DFT results

| compound | symmetry | functional | formation energy [eV per atom] |
|---|---|---|---|
| monoclinic Ag3Al5 | Cm, No. 8 | PET-MAD-S 1.6 (machine-learned potential) | 0.0 |
| cubic ScCo3B | Pm-3m, No. 221 | DFT (PBEsol) | -0.4 |